1. PbSnPd$_6$Cd$_4$ [C2/m]: PET-OMat-S (machine-learned potential) volume of the conventional unit cell 438.0 Å³, number of formula units Z 2
2. AsSBr [Pna2$_1$]: HSE06+D3 volume of the conventional unit cell 298.1 Å³, number of atoms in the cell 12
3. Ga$_3$RuBa [I4mm]: LAK unit cell volume 263.5 Å³, number of atoms in the cell 10, volume per atom 26.35 Å³
4. C$_{12}$H$_{17}$ClN$_4$O [P$\bar{1}$]: r2SCAN+rVV10 cell volume V (Z = 2) 615.3 Å³
5. Ta5Cu [P4/mmm]: r²SCAN volume of the unit cell 101.9 Å³, number of atoms in the cell 6
6. Zn$_2$RhNb [F$\bar{4}$3m]: r²SCAN conventional cell volume (Z = 4) 234.6 Å³, volume per atom 14.66 Å³
7. LaRuGeSi [Cmcm]: r²SCAN unit-cell volume 317.1 Å³, number of atoms in the cell 16
8. BeScCF [R$\bar{3}$m]: PBEsol cell volume (hexagonal axes) 256.8 Å³, number of atoms in the cell 24
9. HfNbZn [Amm2]: r²SCAN cell volume V 214.7 Å³, number of atoms in the cell 12, volume per atom 17.89 Å³
10. PdNi2Sn4 [P-1]: HSE06 cell volume V (Z = 1) 130.0 Å³
11. Ag$_4$ScMg$_3$ [Im$\bar{3}$m]: PBE unit cell volume 306.0 Å³, number of atoms in the cell 16
12. W$_2$Ta$_2$CN$_3$ [Imm2]: PBEsol unit-cell volume (Z = 2) 167.1 Å³
13. InGaAlP3 [Cm]: PET-OMAD-S (machine-learned potential) cell volume V 262.2 Å³, number of atoms in the cell 12
14. RbV3(SO4)2(OH)6 [R-3m]: r2SCAN+U conventional cell volume (hexagonal axes, Z = 3) 827.6 Å³
15. Cd$_2$TlMn$_3$Ti$_6$ [Cmmm]: HSE06 unit cell volume (24 atoms) 380.1 Å³
16. SnNiCo$_2$ [P4/mmm]: r²SCAN (remark: doubtful: it relaxed to a cell whose proportions differ from the given one's by over 8%) cell volume V (Z = 1) 52.21 Å³, volume per atom 13.05 Å³
17. Al$_3$LaN$_4$ [P3$_1$21]: r²SCAN unit cell volume 296.2 Å³, number of atoms in the cell 24
18. AlBiLaScO$_6$ [R3]: LDA unit cell volume (hexagonal axes) 351.9 Å³, number of formula units Z 3
19. V$_2$Ta$_2$C$_3$N [Fmm2]: MACE-MPA-0 (machine-learned potential) volume of the conventional unit cell 331.4 Å³, number of formula units Z 4, volume per atom 10.36 Å³
20. AlB2-type YB2 [P6/mmm]: PBE unit cell volume (Z = 1) 36.15 Å³, volume per atom 12.05 Å³
21. FeTe [Fm$\bar{3}$m]: AM05 (remark: not the ground state) unit cell volume (8 atoms) 157.8 Å³
22. GaAsO$_4$ [Imma]: r2SCAN+rVV10 volume of the conventional unit cell (24 atoms) 244.3 Å³
23. MgFe$_2$O$_9$P$_2$ [Pnma]: r2SCAN+U unit cell volume 636.7 Å³, number of atoms in the cell 56
24. GaAlAsSb [R3m]: r²SCAN conventional cell volume (hexagonal axes) 313.6 Å³, number of atoms in the cell 12
25. FeNb$_4$P [P4/mcc]: PBEsol cell volume V (12 atoms) 184.1 Å³
26. Co$_2$CaSi$_2$ [I4/mmm]: HSE06 unit cell volume 146.5 Å³, number of atoms in the cell 10
27. Li$_2$TeS$_4$ [I$\bar{4}$2m]: r2SCAN+rVV10 (remark: doubtful: two programs disagree under rev-vdW-DF2) unit cell volume (14 atoms) 334.2 Å³
28. TlNa$_3$I$_4$ [I4/mmm]: r2SCAN+rVV10 unit-cell volume (48 atoms) 1716 Å³
29. GaSc$_2$N$_3$ [C2/m]: PBEsol unit cell volume 256.8 Å³, number of formula units Z 4, volume per atom 10.70 Å³
30. Sr$_3$BaO$_3$ [Imm2]: HSE06 volume of the conventional unit cell 775.0 Å³, number of formula units Z 4
31. ZnKRbO$_2$ [I4mm]: r²SCAN unit cell volume 216.0 Å³, number of atoms in the cell 10, volume per atom 21.60 Å³
32. 3C-Ag: PBE volume of the unit cell 71.98 Å³, number of atoms in the cell 4